Calculated properties

According to BEEF-vdW, MoPt2 (space group Immm) has a volume of the unit cell (6 atoms) of 93.43 Å³.
At the PBEsol level, PdF2 (space group Pa-3) shows a volume of the unit cell of 146.3 Å³ and a number of formula units Z of 4.
According to PBEsol, RbKAuAs (space group Ama2) has a volume of the unit cell of 485.6 Å³ and a number of formula units Z of 4.
At the r2SCAN level, GePb5S3Se3 (space group P4/mmm) shows a volume of the unit cell of 324.8 Å³ and a number of atoms in the cell of 12.
At the PBEsol level, Hf2RuV (space group P4/mmm) (remark: not the ground state) shows a volume of the unit cell of 67.32 Å³, a number of atoms in the cell of 4 and a volume per atom of 16.83 Å³.
According to MACE-MPA-0+D3(BJ) (machine-learned potential), BiIn4P2Sb (space group Pmm2) has a volume of the unit cell of 247.7 Å³, a number of atoms in the cell of 8 and a volume per atom of 30.96 Å³.
At the AM05 level, MoAl (space group P4/mmm) shows a volume of the unit cell (Z = 1) of 30.03 Å³ and a volume per atom of 15.01 Å³.
According to PET-OMat-S (machine-learned potential), beta-cobalt monoaluminide has a volume of the unit cell (Z = 1) of 23.18 Å³.
At the r2SCAN level, Sr2Pt3Ga5 (space group Ibam) shows a volume of the unit cell of 786.0 Å³ and a number of atoms in the cell of 40.
At the PBEsol level, Cl6GaLiPt (space group P-31c) shows a volume of the unit cell (Z = 2) of 354.3 Å³.
According to r²SCAN+rVV10, B2Ir3Y (space group P6/mmm) has a volume of the unit cell of 79.62 Å³ and a number of atoms in the cell of 6.
According to r2SCAN, CrFeLaMnN4 (space group P1) has a volume of the unit cell of 1012 Å³ and a number of formula units Z of 10.
According to GAM, H4InNa (space group Cmcm) (remark: doubtful: it relaxed to a cell whose proportions differ from the given one's by over 8%) has a volume of the unit cell of 418.5 Å³ and a number of atoms in the cell of 24.
At the MACE-MPA-0 (machine-learned potential) level, In4Ga2As3P3 (space group P1) shows a volume of the unit cell of 312.4 Å³ and a number of atoms in the cell of 12.
According to r2SCAN, As2IrLaZn (space group P4/nmm) has a volume of the unit cell (Z = 2) of 197.3 Å³.
At the r²SCAN+U+rVV10 level, MnGa2Cl8 (space group Pc) shows a volume of the unit cell of 561.7 Å³ and a number of atoms in the cell of 22.